Calculated properties

## CrMn2Ir [P4/mmm]
DFT-r2SCAN results
formation energy: -0.34 eV per atom

## Mn5Si3-type Y5Si3
BEEF-vdW results
formation energy: -0.72 eV per atom

## orthorhombic Mn3Ga2Al [Cmmm, #65]
r²SCAN+rVV10 results
formation energy: -0.29 eV per atom

## monoclinic Mn6Fe7 [C2/m, #12]
DFT-r2SCAN results
formation energy: 0.10 eV per atom

## monoclinic BaScCuTe3 [P21/m, #11]
r²SCAN+rVV10 results
formation energy: -1.35 eV per atom

## orthorhombic FeRuO4 [Imm2, #44]
DFT-r2SCAN results
remark: doubtful: the cell isn't fully relaxed
formation energy: -1.30 eV per atom

## monoclinic U2Mn2C3 [C2/m, #12]
DFT-r2SCAN results
formation energy: -0.23 eV per atom

## C14 Laves phase NbFe2 [P63/mmc]
vdW-DF-cx results
formation energy: -0.19 eV per atom
observed: formation enthalpy = -11.1 kcal/mol (298 K)